Within r²SCAN, AgAu3Si (Amm2, no. 38) is found to have a bare plasma frequency ωpl of 4.37 eV, an RMS Fermi velocity of 6.87 ×10⁵ m/s, a ρλ of 18.9 ×10⁻¹⁶ Ω m², a minimum plasma frequency of 3.53 eV, a maximum plasma frequency of 5.54 eV and a product of resistivity and electron mean free path along the most favourable axis of 11.7 ×10⁻¹⁶ Ω m².
Within OFR2, substitutional Hf on the Ta site (next to 4 Mo and 4 W) in ordered TaW0.75Mo0.25 (Pmmm, no. 47) (1 in 16) is found to have a density of states N(E) averaged over approximately EF ± 0.4 eV of 0.845 states/eV per atom.